orthorhombic Ca2 In1 Sn3 (Cmmm); DFT (r2SCAN); unit-cell volume: 323.3 Å³; number of atoms in the cell: 12
hexagonal Be1 Co3 W2 (P6$_{3}$/mmc); DFT (r2SCAN); unit cell volume (12 atoms): 141.8 Å³; volume per atom: 11.82 Å³
tetragonal As1 K1 Zn1 (I4$_{1}$md); r2SCAN+rVV10; unit-cell volume (Z = 4): 292.7 Å³
hexagonal As1 Ca1 Rh6 Sb3 (P$\bar{6}$m2); DFT (r2SCAN); unit cell volume (Z = 1): 191.3 Å³
Li2NbOsSe6 (R3); DFT-PBE; unit cell volume (hexagonal axes, Z = 3): 627.4 Å³
B2 MgAg; DFT (r2SCAN); volume of the conventional unit cell (2 atoms): 36.13 Å³
hexagonal B1 N1 (P$\bar{6}$m2); SCAN+rVV10; cell volume: 35.02 Å³; number of atoms in the cell: 4
orthorhombic Au1 Br1 (Cmme); r2SCAN+rVV10; volume of the conventional unit cell (8 atoms): 219.8 Å³